triclinic Li5Mn6O12 (P1, no. 1) | r2SCAN | cell volume V (Z = 1): 218.0 Å³
orthorhombic ClF3 (Pnma, no. 62) | r2SCAN | cell volume V (Z = 4): 238.2 Å³
orthorhombic La3AlO6 (Cmc2_1, no. 36) | r2SCAN | cell volume V: 622.0 Å³ | number of formula units Z: 4
Tl2PbBr2I2 (C2/m) | r2SCAN | cell volume V (14 atoms): 550.6 Å³
TiV (Pm-3m) | PBEsol | cell volume V: 29.96 Å³ | number of formula units Z: 1 | volume per atom: 14.98 Å³
tetragonal MgHfN2 (I4_1/amd, no. 141) | r2SCAN | cell volume V: 178.6 Å³ | number of formula units Z: 4 | volume per atom: 11.16 Å³
Hf2Ti3C5 (R-3m) | r2SCAN | cell volume V (hexagonal axes, 30 atoms): 333.2 Å³ | volume per atom: 11.11 Å³
orthorhombic WMo2BC (Cmcm, no. 63) | r2SCAN | cell volume V (20 atoms): 232.2 Å³
tetragonal Y3LuZn2In2 (I4mm, no. 107) | PBEsol | cell volume V: 371.4 Å³ | number of atoms in the cell: 16 | volume per atom: 23.21 Å³
trigonal Tl3InCr2Cl9 (P-3m1, no. 164) | r²SCAN+U+rVV10 | cell volume V (Z = 1): 382.3 Å³
stannite Cu2ZnSiTe4 | r²SCAN+rVV10 | cell volume V (16 atoms): 418.9 Å³
cubic Cr21Fe2C6 (Fm-3m, no. 225) | PBE | cell volume V (Z = 4): 1170 Å³
trigonal Ge3SiO8 (P3_221, no. 154) | r2SCAN | cell volume V: 479.5 Å³ | number of formula units Z: 3
tetragonal Mg2La2Sb2As (I4/mmm, no. 139) | MACE-MPA-0 (machine-learned potential) | cell volume V: 407.5 Å³ | number of atoms in the cell: 14
Sn2SeSO10 (C2) | HSE06 | cell volume V (28 atoms): 389.6 Å³ | volume per atom: 13.92 Å³
tetragonal Ta5NbN6 (I4/mmm, no. 139) | r²SCAN+SOC | cell volume V: 303.1 Å³ | number of atoms in the cell: 24